{"formula": "ScNiRuAl", "sg": "Pmmm", "xc": "r2SCAN", "ρλ along the worst axis [×10⁻¹⁶ Ω m²]": 32.9}
{"formula": "ZrCo3Si2", "sg": "P6/mmm", "case": "neutral Co vacancy, 36 atoms per supercell, pure elements as reference", "xc": "r2SCAN+rVV10", "E_form [eV]": 2.02}